Calculated properties

formula & space group & case & functional & remark & calculated gap between filled and empty levels [eV] \\
\hline
Rb2AsP2 & #69 & Se_As, substituted fraction x = 1/6 & DFT (PBEsol) & - & 0.000 \\
HgSnSe & #156 & Sb_Sn, substituted fraction x = 1/9 & HSE06 hybrid DFT & - & 0.000 \\
Cu3Ga3Se2Te4 & #9 & P_Se (site 1 of 2), substituted fraction x = 1/4 & HSE06 hybrid DFT & doubtful: the run may have ended in a false, metastable or unconverged electronic or spin state & 0.000 \\